formula & symmetry & case & functional & result \\
\hline
Zr2Ge & P-62m & (10-10) surface, 12.8 Å film & SOGGA & work function 3.6 eV \\
VCrAs2 & Pmc21 & - & DFT (r2SCAN) & magnetization M 0.0 μ_B/atom \\
LaNi4Ge & Cmmm & - & DFT (r2SCAN) & first-neighbor distance r(Ni–Ge) 2.45 Å; first-neighbor distance r(La–Ni) 2.80 Å \\
Na2RhN & Immm & - & DFT (r2SCAN) & magnetization M 0.0 μ_B/atom \\
V2BN & Cmcm & - & DFT (r2SCAN) & Wulff shape elongation 1.01; flatness of the Wulff construction 1.408; average surface energy of the equilibrium crystal shape 1.92 J/m^2; formation energy of a 5-nanometer particle -0.941 eV atom⁻¹ \\
wurtzite MgTe & - & (11-20) facet & the study of adsorption in HSE06 (starting from r2SCAN's structures) & HSE06 adsorption energy of H 1.73 eV \\
orthorhombic CaGe & Cmcm & - & DFT (r2SCAN) & crystal density 3.80 g/cm^3; energy relative to competing phases -48 meV/atom; cohesive energy per atom 3.74 eV atom⁻¹; electronic DOS g(E_F) 0.34 per eV per atom \\
orthorhombic MgAlPO & Pnma & - & r2SCAN+rVV10 & calculated smallest direct band-gap energy E_g,dir 2.71 eV \\